orthorhombic BaSr2ZrO5 (Immm) was studied in r²SCAN, where its Sr quadrupolar coupling constant CQ (absolute value) equals 54.6 MHz, its maximum strontium nuclear quadrupole resonance (NQR) frequency equals 8.57 MHz, its principal component of the electric field gradient at the zirconium site equals 5.09 ×10²¹ V/m², its zirconium electric field gradient (EFG) asymmetry parameter equals 0.93, its Zr quadrupolar coupling constant CQ (absolute value) equals 21.7 MHz and its maximum zirconium nuclear quadrupole resonance (NQR) frequency equals 5.79 MHz. Within r²SCAN, rhombohedral LaAsO3 (R3m) is found to have an As quadrupolar coupling constant CQ (absolute value) of 207 MHz, a maximum arsenic nuclear quadrupole resonance (NQR) frequency of 103 MHz, a principal component of the electric field gradient at the oxygen site of 9.00 ×10²¹ V/m², an oxygen electric field gradient (EFG) asymmetry parameter of 0.15, an O quadrupolar coupling constant CQ (absolute value) of 5.57 MHz and a maximum oxygen nuclear quadrupole resonance (NQR) frequency of 1.66 MHz. monoclinic KCo2ScCl8 (C2/m) was studied in r²SCAN+U+rVV10, where its Co quadrupolar coupling constant CQ (absolute value) equals 16.9 MHz, its maximum cobalt nuclear quadrupole resonance (NQR) frequency equals 3.62 MHz, its principal component of the electric field gradient at the scandium site equals -1.15 ×10²¹ V/m², its scandium electric field gradient (EFG) asymmetry parameter equals 0.17, its Sc quadrupolar coupling constant CQ (absolute value) equals 6.09 MHz and its maximum scandium nuclear quadrupole resonance (NQR) frequency equals 1.30 MHz. tetragonal Zr2NiIr2CuAl2 (P-4m2) was studied in r²SCAN, where its Ni quadrupolar coupling constant CQ (absolute value) equals 0.995 MHz, its maximum nickel nuclear quadrupole resonance (NQR) frequency equals 0.501 MHz, its principal component of the electric field gradient at the copper site equals -0.16 ×10²¹ V/m², its copper electric field gradient (EFG) asymmetry parameter equals 0.25, its Cu quadrupolar coupling constant CQ (absolute value) equals 0.876 MHz and its maximum copper nuclear quadrupole resonance (NQR) frequency equals 0.442 MHz. monoclinic Li2BaGeSe2S2 (C2) was studied in r²SCAN, where its Ba quadrupolar coupling constant CQ (absolute value) equals 14.8 MHz, its maximum barium nuclear quadrupole resonance (NQR) frequency equals 7.45 MHz, its principal component of the electric field gradient at the germanium site equals 0.89 ×10²¹ V/m², its germanium electric field gradient (EFG) asymmetry parameter equals 0.96, its Ge quadrupolar coupling constant CQ (absolute value) equals 4.22 MHz and its maximum germanium nuclear quadrupole resonance (NQR) frequency equals 0.647 MHz. olivine-type CaYbInS4 was studied in r²SCAN+rVV10, where its In quadrupolar coupling constant CQ (absolute value) equals 112 MHz and its maximum indium nuclear quadrupole resonance (NQR) frequency equals 17.6 MHz. triclinic LiCrV(PO4)2F2 (P1) was studied in r²SCAN+U, where its Cr quadrupolar coupling constant CQ (absolute value) equals 18.3 MHz, its maximum chromium nuclear quadrupole resonance (NQR) frequency equals 9.16 MHz, its principal component of the electric field gradient at the vanadium site equals -3.81 ×10²¹ V/m², its vanadium electric field gradient (EFG) asymmetry parameter equals 0.79, its V quadrupolar coupling constant CQ (absolute value) equals 4.79 MHz and its maximum vanadium nuclear quadrupole resonance (NQR) frequency equals 0.958 MHz. Within r²SCAN+rVV10, monoclinic BaAcAlTe4 (P21/m) is found to have an Al quadrupolar coupling constant CQ (absolute value) of 1.22 MHz, a maximum aluminum nuclear quadrupole resonance (NQR) frequency of 0.365 MHz, a principal component of the electric field gradient at the actinium site of 16.8 ×10²¹ V/m² and an actinium electric field gradient (EFG) asymmetry parameter of 0.96. K4CaPu3O12 (Im-3m) was studied in r²SCAN+U, where its Ca quadrupolar coupling constant CQ (absolute value) equals 0.035 MHz and its maximum calcium nuclear quadrupole resonance (NQR) frequency equals 0.008 MHz. tetragonal Gd2O2IBr (P4mm) was studied in r²SCAN+rVV10, where its I quadrupolar coupling constant CQ (absolute value) equals 38.1 MHz, its maximum iodine nuclear quadrupole resonance (NQR) frequency equals 11.4 MHz, its principal component of the electric field gradient at the bromine site equals -8.74 ×10²¹ V/m², its bromine electric field gradient (EFG) asymmetry parameter equals 0.00, its Br quadrupolar coupling constant CQ (absolute value) equals 65.3 MHz and its maximum bromine nuclear quadrupole resonance (NQR) frequency equals 32.6 MHz. Within r²SCAN, rhombohedral BaPdAuIn (R3m) is found to have a Pd quadrupolar coupling constant CQ (absolute value) of 138 MHz, a maximum palladium nuclear quadrupole resonance (NQR) frequency of 41.3 MHz, a principal component of the electric field gradient at the indium site of 19.0 ×10²¹ V/m², an indium electric field gradient (EFG) asymmetry parameter of 0.00, an In quadrupolar coupling constant CQ (absolute value) of 354 MHz and a maximum indium nuclear quadrupole resonance (NQR) frequency of 59.0 MHz. Within r²SCAN, tetragonal CoNiPd2 (P4/mmm) is found to have a Ni quadrupolar coupling constant CQ (absolute value) of 11.4 MHz, a maximum nickel nuclear quadrupole resonance (NQR) frequency of 5.72 MHz, a principal component of the electric field gradient at the palladium site of 3.28 ×10²¹ V/m², a palladium electric field gradient (EFG) asymmetry parameter of 0.24, a Pd quadrupolar coupling constant CQ (absolute value) of 52.4 MHz and a maximum palladium nuclear quadrupole resonance (NQR) frequency of 15.5 MHz.